DFT results

crystal, symmetry, system, method, volume [Å³/atom]
Ti2WB7, R-3m, -, r2SCAN, 8.5
Cu2PdCoN, P4/mmm, under biaxial strain of -4.5% in the (001) plane, r2SCAN, 10.8